OSb2Ti6 in P-3m1, No. 164 was studied in r2SCAN, where its cell volume equals 143.1 Å³ and its number of formula units Z equals 1.